HSE06+D3 run on Sr(OH)Cl (space group P63mc) finished: unit cell volume = 143.4 Å³, number of atoms in the cell = 8, volume per atom = 17.93 Å³
MACE-MPA-0 (machine-learned potential) run on Pd4SiGe3 (space group I4mm) finished: volume of the unit cell (16 atoms) = 248.0 Å³
HSE12s run on Hf2Zr2O (space group P-3m1) finished: unit cell volume = 94.06 Å³, number of atoms in the cell = 5, volume per atom = 18.81 Å³
PBEsol run on Zn5HgSe2Te4 (space group P3m1) finished: unit cell volume = 324.6 Å³, number of formula units Z = 1
r²SCAN run on Mg4SeSTe2 (space group #5) finished: conventional cell volume = 458.1 Å³, number of formula units Z = 2, volume per atom = 28.63 Å³
r²SCAN run on SrPtWO6 (space group P312) finished: unit cell volume = 127.2 Å³, number of atoms in the cell = 9
PBEsol run on NiFe3P10Se2 (space group #2) finished: unit cell volume (16 atoms) = 234.1 Å³, volume per atom = 14.63 Å³
HSE06 run on PtPdCs4H4 (space group #65) finished: unit cell volume (Z = 2) = 549.6 Å³, volume per atom = 27.48 Å³
PW91 run on hcp elemental iron (remark: doubtful) finished: unit cell volume = 20.61 Å³, number of atoms in the cell = 2
r²SCAN run on AuPd3B (space group #38) finished: cell volume V = 141.8 Å³, number of formula units Z = 2, volume per atom = 14.18 Å³
HSE12s run on RhHfSi2 (space group #31) finished: cell volume V = 118.8 Å³, number of formula units Z = 2
r²SCAN run on Au2Pd2Mg3 (space group #139) finished: unit-cell volume = 230.6 Å³, number of formula units Z = 2
TM run on Al2Ga2InN5 (space group #160) finished: unit cell volume (hexagonal axes) = 354.5 Å³, number of formula units Z = 3
r2SCAN+rVV10 run on AgTeS (space group #198) finished: cell volume = 283.6 Å³, number of formula units Z = 4, volume per atom = 23.63 Å³
WC run on Zn3CdO4 (space group #156) finished: volume of the conventional unit cell = 102.5 Å³, number of formula units Z = 1
WC run on AgAuY2 (space group #225) finished: unit-cell volume (Z = 4) = 362.3 Å³
PBE run on SnCd2Mn2 (space group #81) finished: unit cell volume = 417.4 Å³, number of formula units Z = 4, volume per atom = 20.87 Å³
r2SCAN+D3(BJ) run on Nb2S (space group #129) finished: cell volume = 101.3 Å³, number of formula units Z = 2
r2SCAN+rVV10 run on K2As (space group #166) finished: conventional cell volume (hexagonal axes) = 592.2 Å³, number of atoms in the cell = 18, volume per atom = 32.90 Å³
HSE06 run on TiAlAsO6 (space group #149) finished: unit cell volume = 82.98 Å³, number of atoms in the cell = 9
r²SCAN run on calcium ferrite-type CaAl2O4 (space group Pnma) finished: volume of the unit cell = 262.6 Å³, number of atoms in the cell = 28
rSCAN run on ZrPtPdMg (space group F-43m) finished: unit cell volume (16 atoms) = 276.6 Å³
r²SCAN run on ordered Na0.5Li0.5O2 (space group #5) finished: unit cell volume = 137.2 Å³, number of atoms in the cell = 12
r2SCAN+SOC run on Pt3Ag (space group Cmmm) finished: unit cell volume (Z = 2) = 124.7 Å³, volume per atom = 15.59 Å³